Calculated properties

[r²SCAN] AgCu4Ho (space group F-43m): TCR at 300 K = 0.36 % per K, ρ(77 K) = 4.7 uOhm cm, 8 nm wire resistivity at 300 K along the best of three axes = 48 uOhm cm, current-weighted MFP at 300 K = 7.1 nm, Drude momentum relaxation time at 300 K = 14 fs, electronic thermal conductivity from the Wiedemann–Franz law at 300 K = 27 W/m·K
[r²SCAN] ZnY4Te3 (space group Cmmm): TCR at 300 K = 0.35 % per K, ρ(77 K) = 7.6 uOhm cm, 8 nm wire resistivity at 300 K along the best of three axes = 66 uOhm cm, current-weighted MFP at 300 K = 11 nm, Drude momentum relaxation time at 300 K = 20 fs, electronic thermal conductivity from the Wiedemann–Franz law at 300 K = 18 W/m·K
[r²SCAN] Al4CoLa (space group Pmma): TCR at 300 K = 0.38 % per K, ρ(77 K) = 8.3 uOhm cm, 8 nm wire resistivity at 300 K along the best of three axes = 110 uOhm cm, current-weighted MFP at 300 K = 16 nm, Drude momentum relaxation time at 300 K = 29 fs, electronic thermal conductivity from the Wiedemann–Franz law at 300 K = 12 W/m·K
[r²SCAN] alpha-Rh2As: TCR at 300 K = 0.36 % per K, ρ(77 K) = 0.68 uOhm cm, 8 nm wire resistivity at 300 K along the best of three axes = 18 uOhm cm, current-weighted MFP at 300 K = 23 nm, Drude momentum relaxation time at 300 K = 27 fs, electronic thermal conductivity from the Wiedemann–Franz law at 300 K = 160 W/m·K
[r²SCAN] InZr2C MAX phase: TCR at 300 K = 0.39 % per K, ρ(77 K) = 2.0 uOhm cm, 8 nm wire resistivity at 300 K along the best of three axes = 21 uOhm cm, current-weighted MFP at 300 K = 14 nm, Drude momentum relaxation time at 300 K = 22 fs, electronic thermal conductivity from the Wiedemann–Franz law at 300 K = 48 W/m·K
[r²SCAN] Sc4SbTe3 (space group I4/mmm): TCR at 300 K = 0.35 % per K, ρ(77 K) = 7.0 uOhm cm, 8 nm wire resistivity at 300 K along the best of three axes = 42 uOhm cm, current-weighted MFP at 300 K = 4.4 nm, Drude momentum relaxation time at 300 K = 7.6 fs, electronic thermal conductivity from the Wiedemann–Franz law at 300 K = 19 W/m·K
[r²SCAN] nickel digermanide (space group Cmce): TCR at 300 K = 0.36 % per K, ρ(77 K) = 2.7 uOhm cm, 8 nm wire resistivity at 300 K along the best of three axes = 23 uOhm cm, current-weighted MFP at 300 K = 8.0 nm, Drude momentum relaxation time at 300 K = 10 fs, electronic thermal conductivity from the Wiedemann–Franz law at 300 K = 43 W/m·K
[r²SCAN] Li2AgSn (space group F-43m): TCR at 300 K = 0.37 % per K, ρ(77 K) = 1.5 uOhm cm, 8 nm wire resistivity at 300 K along the best of three axes = 24 uOhm cm, current-weighted MFP at 300 K = 14 nm, Drude momentum relaxation time at 300 K = 12 fs, electronic thermal conductivity from the Wiedemann–Franz law at 300 K = 81 W/m·K
[r²SCAN] distrontium nitride (space group R-3m): TCR at 300 K = 0.38 % per K, ρ(77 K) = 1.2 uOhm cm, 8 nm wire resistivity at 300 K along the best of three axes = 28 uOhm cm, current-weighted MFP at 300 K = 45 nm, Drude momentum relaxation time at 300 K = 85 fs, electronic thermal conductivity from the Wiedemann–Franz law at 300 K = 87 W/m·K
[PBEsol + SOC] GaIrTa (space group P-62m): TCR at 300 K = 0.36 % per K, ρ(77 K) = 9.3 uOhm cm, 8 nm wire resistivity at 300 K along the best of three axes = 40 uOhm cm, current-weighted MFP at 300 K = 4.8 nm, Drude momentum relaxation time at 300 K = 8.8 fs, electronic thermal conductivity from the Wiedemann–Franz law at 300 K = 13 W/m·K
[r²SCAN] Mo2Si (space group I4/mcm): TCR at 300 K = 0.38 % per K, ρ(77 K) = 4.5 uOhm cm, 8 nm wire resistivity at 300 K along the best of three axes = 27 uOhm cm, current-weighted MFP at 300 K = 3.1 nm, Drude momentum relaxation time at 300 K = 6.0 fs, electronic thermal conductivity from the Wiedemann–Franz law at 300 K = 21 W/m·K
[PBEsol + SOC] Sn3Pt2IrY3 (space group P-62m): TCR at 300 K = 0.35 % per K, ρ(77 K) = 5.2 uOhm cm, 8 nm wire resistivity at 300 K along the best of three axes = 21 uOhm cm, current-weighted MFP at 300 K = 7.6 nm, Drude momentum relaxation time at 300 K = 16 fs, electronic thermal conductivity from the Wiedemann–Franz law at 300 K = 26 W/m·K
[r²SCAN] PtSrGe3 (space group I4mm): TCR at 300 K = 0.36 % per K, ρ(77 K) = 3.7 uOhm cm, 8 nm wire resistivity at 300 K along the best of three axes = 39 uOhm cm, current-weighted MFP at 300 K = 8.7 nm, Drude momentum relaxation time at 300 K = 9.8 fs, electronic thermal conductivity from the Wiedemann–Franz law at 300 K = 34 W/m·K
[r²SCAN] Ba4RhAgZn2 (space group P-6m2): TCR at 300 K = 0.34 % per K, ρ(77 K) = 14 uOhm cm, 8 nm wire resistivity at 300 K along the best of three axes = 81 uOhm cm, current-weighted MFP at 300 K = 7.9 nm, Drude momentum relaxation time at 300 K = 15 fs, electronic thermal conductivity from the Wiedemann–Franz law at 300 K = 12 W/m·K
[PBEsol + SOC] L12 Ir3Ti (space group Pm-3m): TCR at 300 K = 0.37 % per K, ρ(77 K) = 1.8 uOhm cm, 8 nm wire resistivity at 300 K along the best of three axes = 24 uOhm cm, current-weighted MFP at 300 K = 7.5 nm, Drude momentum relaxation time at 300 K = 12 fs, electronic thermal conductivity from the Wiedemann–Franz law at 300 K = 57 W/m·K